First-principles data

crystal; space group; case; method; long-wave refractive index by independent particles on HSE06's bands; long-wave birefringence by independent particles on HSE06's bands
LaSc(BO3)2; R-3; wavelength: 589; HSE06 with independent particles, at long wavelengths; 1.77; 0.057